When GeVTe4 (Cmc2_1) is calculated with r2SCAN+rVV10 shifted to the HSE06 gap, the calculated energy difference ΔE (absorption onset minus band gap) is 0.14 eV, the optical absorption edge at 10 μm⁻¹ (direct transitions only) is 1.44 eV, the direct absorption coefficient at 589 nm is 35 per μm and the ideal PCE at 0.5 μm absorber thickness (direct transitions only) is 21.0 %.

When La2YAuTe5 (Cmc2_1) is calculated with r2SCAN shifted to the HSE06 gap + SOC, the calculated energy difference ΔE (absorption onset minus band gap) is 0.35 eV, the optical absorption edge at 10 μm⁻¹ (direct transitions only) is 1.41 eV, the direct absorption coefficient at 589 nm is 20 per μm and the ideal PCE at 0.5 μm absorber thickness (direct transitions only) is 9.3 %.

When Na2AcNpO6 (P2_1/c) is calculated with r2SCAN shifted to the HSE06 gap + SOC, the calculated energy difference ΔE (absorption onset minus band gap) is 0.13 eV, the optical absorption edge at 10 μm⁻¹ (direct transitions only) is 4.13 eV, the direct absorption coefficient at 589 nm is 0.00 per μm and the ideal PCE at 0.5 μm absorber thickness (direct transitions only) is 7.1 %.

We ran r2SCAN+rVV10 shifted to the HSE06 gap on C32H26N2O2S4 (P-1) and found that its calculated energy difference ΔE (absorption onset minus band gap) is 0.01 eV, its optical absorption edge at 10 μm⁻¹ (direct transitions only) is 2.22 eV, its direct absorption coefficient at 589 nm is 0.00 per μm and its ideal PCE at 0.5 μm absorber thickness (direct transitions only) is 18.1 %.

When Hf2TiS6 (C2/m) is calculated with r2SCAN+rVV10 shifted to the HSE06 gap, the calculated energy difference ΔE (absorption onset minus band gap) is 0.18 eV, the optical absorption edge at 10 μm⁻¹ (direct transitions only) is 2.09 eV, the direct absorption coefficient at 589 nm is 10 per μm and the ideal PCE at 0.5 μm absorber thickness (direct transitions only) is 27.0 %.

We ran r2SCAN+rVV10 shifted to the HSE06 gap on Cs2Ca2NpS6 (C2/m) and found that its calculated energy difference ΔE (absorption onset minus band gap) is 0.14 eV, its optical absorption edge at 10 μm⁻¹ (direct transitions only) is 2.18 eV, its direct absorption coefficient at 589 nm is 2.5 per μm and its ideal PCE at 0.5 μm absorber thickness (direct transitions only) is 21.3 %.

When SrMgGe (Pnma) is calculated with r2SCAN shifted to the HSE06 gap, the calculated energy difference ΔE (absorption onset minus band gap) is 0.45 eV, the optical absorption edge at 10 μm⁻¹ (direct transitions only) is 1.50 eV, the direct absorption coefficient at 589 nm is 55 per μm and the ideal PCE at 0.5 μm absorber thickness (direct transitions only) is 7.7 %.

When CsPb2MnCl8 (P-1) is calculated with r2SCAN+U+rVV10 shifted to the HSE06 gap, the calculated energy difference ΔE (absorption onset minus band gap) is 0.32 eV, the optical absorption edge at 10 μm⁻¹ (direct transitions only) is 4.53 eV, the direct absorption coefficient at 589 nm is 0.00 per μm and the ideal PCE at 0.5 μm absorber thickness (direct transitions only) is 11.5 %.

When Ni3OF5 (P2/m) is calculated with r2SCAN+U shifted to the HSE06 gap, the calculated energy difference ΔE (absorption onset minus band gap) is 0.52 eV, the optical absorption edge at 10 μm⁻¹ (direct transitions only) is 3.37 eV, the direct absorption coefficient at 589 nm is 0.00 per μm and the ideal PCE at 0.5 μm absorber thickness (direct transitions only) is 4.5 %.

We ran r2SCAN shifted to the HSE06 gap on LiDySe2 (R-3m) (remark: 4f levels left out) and found that its calculated energy difference ΔE (absorption onset minus band gap) is 1.25 eV, its optical absorption edge at 10 μm⁻¹ (direct transitions only) is 3.62 eV, its direct absorption coefficient at 589 nm is 0.00 per μm and its ideal PCE at 0.5 μm absorber thickness (direct transitions only) is 0.5 %.

When Sr2RhRuO8 (P1) is calculated with r2SCAN shifted to the HSE06 gap, the calculated energy difference ΔE (absorption onset minus band gap) is 0.07 eV, the optical absorption edge at 10 μm⁻¹ (direct transitions only) is 1.63 eV, the direct absorption coefficient at 589 nm is 13 per μm and the ideal PCE at 0.5 μm absorber thickness (direct transitions only) is 30.1 %.

We ran r2SCAN shifted to the HSE06 gap on CuAl5Se8 (C2) and found that its calculated energy difference ΔE (absorption onset minus band gap) is 0.39 eV, its optical absorption edge at 10 μm⁻¹ (direct transitions only) is 3.74 eV, its direct absorption coefficient at 589 nm is 0.00 per μm and its ideal PCE at 0.5 μm absorber thickness (direct transitions only) is 9.2 %.

When Cs2SrEuSb2 (P-4m2) is calculated with r2SCAN+rVV10 shifted to the HSE06 gap, the calculated energy difference ΔE (absorption onset minus band gap) is 0.10 eV, the optical absorption edge at 10 μm⁻¹ (direct transitions only) is 3.29 eV, the direct absorption coefficient at 589 nm is 3.4 per μm and the ideal PCE at 0.5 μm absorber thickness (direct transitions only) is 21.3 %.

We ran r2SCAN shifted to the HSE06 gap on CdNpMoO6 (P4_2nm) and found that its calculated energy difference ΔE (absorption onset minus band gap) is 0.02 eV, its optical absorption edge at 10 μm⁻¹ (direct transitions only) is 2.22 eV, its direct absorption coefficient at 589 nm is 2.1 per μm and its ideal PCE at 0.5 μm absorber thickness (direct transitions only) is 20.5 %.

We ran r2SCAN+rVV10 shifted to the HSE06 gap on Li2LaCeSe4 (P2/m) and found that its calculated energy difference ΔE (absorption onset minus band gap) is 0.24 eV, its optical absorption edge at 10 μm⁻¹ (direct transitions only) is 4.39 eV, its direct absorption coefficient at 589 nm is 0.00 per μm and its ideal PCE at 0.5 μm absorber thickness (direct transitions only) is 7.8 %.

When Rb2LiRuBr6 (C2/m) is calculated with r2SCAN+rVV10 shifted to the HSE06 gap, the calculated energy difference ΔE (absorption onset minus band gap) is 0.12 eV, the optical absorption edge at 10 μm⁻¹ (direct transitions only) is 3.49 eV, the direct absorption coefficient at 589 nm is 3.0 per μm and the ideal PCE at 0.5 μm absorber thickness (direct transitions only) is 13.0 %.

We ran r2SCAN shifted to the HSE06 gap + SOC on Cs2UO2Se2 (C2/m) and found that its calculated energy difference ΔE (absorption onset minus band gap) is 0.16 eV, its optical absorption edge at 10 μm⁻¹ (direct transitions only) is 2.39 eV, its direct absorption coefficient at 589 nm is 0.56 per μm and its ideal PCE at 0.5 μm absorber thickness (direct transitions only) is 18.8 %.

We ran r2SCAN shifted to the HSE06 gap on Li8CeSe6 (R-3) and found that its calculated energy difference ΔE (absorption onset minus band gap) is 0.35 eV, its optical absorption edge at 10 μm⁻¹ (direct transitions only) is 2.53 eV, its direct absorption coefficient at 589 nm is 0.00 per μm and its ideal PCE at 0.5 μm absorber thickness (direct transitions only) is 12.9 %.

We ran r2SCAN shifted to the HSE06 gap + SOC on PbCuScSe3 (Cmcm) and found that its calculated energy difference ΔE (absorption onset minus band gap) is 0.58 eV, its optical absorption edge at 10 μm⁻¹ (direct transitions only) is 2.16 eV, its direct absorption coefficient at 589 nm is 6.8 per μm and its ideal PCE at 0.5 μm absorber thickness (direct transitions only) is 16.3 %.

We ran r2SCAN+rVV10 shifted to the HSE06 gap on TlIn5Br6 (C2/m) and found that its calculated energy difference ΔE (absorption onset minus band gap) is 0.02 eV, its optical absorption edge at 10 μm⁻¹ (direct transitions only) is 2.74 eV, its direct absorption coefficient at 589 nm is 4.6 per μm and its ideal PCE at 0.5 μm absorber thickness (direct transitions only) is 27.3 %.

We ran r2SCAN shifted to the HSE06 gap on AgF2 (Cmce) and found that its calculated energy difference ΔE (absorption onset minus band gap) is 0.10 eV, its optical absorption edge at 10 μm⁻¹ (direct transitions only) is 2.76 eV, its direct absorption coefficient at 589 nm is 0.00 per μm and its ideal PCE at 0.5 μm absorber thickness (direct transitions only) is 7.8 %.

We ran r2SCAN+rVV10 shifted to the HSE06 gap on AuInZrTe3 (P2_1/m) and found that its calculated energy difference ΔE (absorption onset minus band gap) is 0.18 eV, its optical absorption edge at 10 μm⁻¹ (direct transitions only) is 1.33 eV, its direct absorption coefficient at 589 nm is 40 per μm and its ideal PCE at 0.5 μm absorber thickness (direct transitions only) is 2.8 %.

We ran r2SCAN+rVV10 shifted to the HSE06 gap on Tl2Hg2UI6 (C2/m) and found that its calculated energy difference ΔE (absorption onset minus band gap) is 0.23 eV, its optical absorption edge at 10 μm⁻¹ (direct transitions only) is 2.33 eV, its direct absorption coefficient at 589 nm is 0.63 per μm and its ideal PCE at 0.5 μm absorber thickness (direct transitions only) is 19.8 %.

When ZnSnAsP (I212121) is calculated with r2SCAN shifted to the HSE06 gap, the calculated energy difference ΔE (absorption onset minus band gap) is 0.07 eV, the optical absorption edge at 10 μm⁻¹ (direct transitions only) is 2.24 eV, the direct absorption coefficient at 589 nm is 7.5 per μm and the ideal PCE at 0.5 μm absorber thickness (direct transitions only) is 30.2 %.